Computed values

Compound, Space group, System, Functional, Result
orthorhombic Ag₂O₄S, #70, -, r²SCAN, static dielectric constant 11
Ba3FeNb2O9, P-3m1, -, r2SCAN+U, density 6.37 g/cm³; energy above competing phases -25 meV/atom
"Zn₃P₂(001) deposited on YSF(10-10), lattice match 2", -, -, r2SCAN+rVV10, work of separation 0.397 J/m²; shortest distance across 2.35 Å; interface dipole -1.29 eV
Pt3In2, P63/mmc, "(10-11) surface, ending in PtIn over Pt3In2", r²SCAN, work function 4.6 eV
Bi₂₄O₄₁Sb₂, #16, -, r²SCAN, density 8.87 g/cm³; energy above competing phases 35 meV/atom; cohesive energy 3.93 eV/atom
SrCaBiI, R3m, -, r²SCAN, lowest optical phonon at the zone centre (negative if imaginary) 44.76 cm⁻¹; mean lattice thermal conductivity at 300 K 0.663 W/(m K); lattice thermal conductivity across the c axis at 300 K 0.725 W/(m K); lattice thermal conductivity along the c axis at 300 K 0.538 W/(m K); mean lattice thermal conductivity at 300 K with a single isotope of each element 0.665 W/(m K)
CY, #12, -, r2SCAN+rVV10, plasma frequency 2.96 eV; rms Fermi velocity 3.55 ×10⁵ m/s; resistivity times mean free path 21.3 ×10⁻¹⁶ Ω m²; lowest plasma frequency 2.73 eV; highest plasma frequency 3.07 eV; resistivity times mean free path along best axis 19.5 ×10⁻¹⁶ Ω m²
BaO₁₆Ta₆, #38, mobile holes (h⁺), HSE06+SOC, highest power factor over relaxation time (300 K) 6.9 ×10¹⁰ W/(m K² s); highest power factor over relaxation time (600 K) 13 ×10¹⁰ W/(m K² s); highest power factor over relaxation time (900 K) 22 ×10¹⁰ W/(m K² s)
1T-SiTe2, P-3m1, -, "the Boltzmann equation for a metal (r2SCAN, scaled by Ziman's formula, with PBEsol's spin-orbit correction)", "phonon-limited resistivity at 77 K by Ziman's formula in r2SCAN, with any correction for spin-orbit coupling 19.75 μΩ cm"
ordered Ba₀.₂₅Ca₀.₇₅, #47, -, r²SCAN, field gradient Vzz (Ba) 6.56 ×10²¹ V/m²; field gradient's asymmetry (Ba) 0.19; quadrupole coupling size (Ba) 37.4 MHz; highest NQR line (Ba) 18.8 MHz
La4SiPSe2, P2/m, -, r2SCAN+rVV10, elastic constant (C46) 20.8 GPa
SiGe(110) deposited on Pb₂O₃(100), -, -, r2SCAN+rVV10, work of separation 2.21 J/m²; shortest distance across 1.60 Å; interface dipole 0.36 eV
Na2Pd(NO2)4, Pna21, -, r²SCAN, distance to the next valence band 0.00 eV
CaCuZn4, Pmma, -, r²SCAN, states at the Fermi level per eV per atom of its element (Ca 3d) 0.60; states at the Fermi level per eV per atom of its element (Cu 3d) 0.059; states at the Fermi level per eV per atom of its element (Zn 3d) 0.007
Sc2Tl, P63/mmc, -, r²SCAN, formation energy -0.4 eV/atom
MgCd2ZnTe4, I-4, "interstitial H, in the growth that favours it most", r2SCAN+rVV10 with HSE06 band edges, formation energy with Fermi level at valence band top (charge +1) 0.95 eV; formation energy with Fermi level at valence band top (charge -1) 3.15 eV
Ge₃La₂Pt, #69, -, r²SCAN, states at Fermi level with spin-orbit coupling 0.52 per eV per atom
BaSe₄Zr₂, #63, -, r2SCAN+rVV10, plasma frequency 1.60 eV; rms Fermi velocity 2.60 ×10⁵ m/s; resistivity times mean free path 56.5 ×10⁻¹⁶ Ω m²; lowest plasma frequency 0.94 eV; highest plasma frequency 2.12 eV; resistivity times mean free path along best axis 36.5 ×10⁻¹⁶ Ω m²
RhOF, Pmmn, -, r2SCAN+rVV10, hole density of states mass 1.1 m_e; effective density of valence states at 300 K 2.9e+19 per cm³; distance to the next valence band 0.78 eV
La2Sc3Ge4, P21/c, -, r²SCAN, mean Bader charge (La) 1.38 e; mean Bader charge (Sc) 1.49 e; mean Bader charge (Ge) -1.81 e
Al₃Ga₅GeO₁₄, #146, (01-15) surface, r²SCAN, surface energy 1.5 J/m2
F₅InMn, #71, -, r2SCAN+U, mean spins with what they induce (Mn) 5 μB
Zr4AgCu, P4/mmm, -, LDA, density of states within about 0.2 eV of the Fermi level 0.701 states/eV per atom
As₄Ni₄Ti₂Zr, #6, mobile holes (h⁺), HSE06+SOC, Seebeck coefficient at 900 K (doping 1e+18 per cm³) 3 μV/K; Seebeck coefficient at 900 K (doping 1e+19 per cm³) 3 μV/K; Seebeck coefficient at 900 K (doping 1e+20 per cm³) 7 μV/K; Seebeck coefficient at 900 K (doping 1e+21 per cm³) 30 μV/K
P63/mmc Mg(0001) on P-3m1 SnS2(0001), -, -, r2SCAN+rVV10, shortest distance across 2.38 Å; interface dipole -1.39 eV
scheelite-type O₄VY, -, F incorporated on the O sublattice, r2SCAN with HSE06 band edges, zero phonon line (hole capture at charge 0) 2.88 eV; relaxation energy (hole capture at charge 0) 0.96 eV; mean phonon energy (hole capture at charge 0) 77 meV; classical barrier to nonradiative capture (hole capture at charge 0) 0.97 eV; emission peak if radiative (hole capture at charge 0) 1.92 eV; emission width at 300 K (hole capture at charge 0) 0.67 eV
titanite-type AlCaO₅Ta, -, "Ta monovacancy, in the growth that favours it most", r2SCAN with HSE06 band edges, formation energy with Fermi level at valence band top (charge -5) 20.73 eV
CaF₈LiU, #82, "(110) surface, top layer F, then Ca, from the bulk band edges", HSE, surface electron affinity 5.5 eV
AgCo₃Ru₃, #107, -, PET-OMat-S (machine-learned potential), formation energy 0.3 eV/atom
Ni2IrPt2, R-3m, -, r²SCAN, mean interband ε2 from 800 to 2500 nm 68
Li3Y2NpS6, C2/m, -, r²SCAN, electron density of states mass 1.2 m_e; effective density of conduction states at 300 K 3.4e+19 per cm³; distance to the next conduction band of its spin 0.44 eV; hole mass 6.1 m_e; hole density of states mass 7.9 m_e; effective density of valence states at 300 K 5.6e+20 per cm³
Al₂CoFe, #225, at 10 GPa, r²SCAN, bulk modulus 240 GPa